Computed values

Calculations on BaFe6O10 (space group F23) with r2SCAN+U yield a bulk modulus of 70 GPa.